1. Mn2AlB2 MAB phase (space group Cmmm), +2.4% biaxial strain in the (100) plane, other dimensions held: optB88-vdW net magnetization 0.2 Bohr magnetons per atom
2. KIn(SH)4 (space group I-4, no. 82): r2SCAN+rVV10 net magnetization 0.0 Bohr magnetons per atom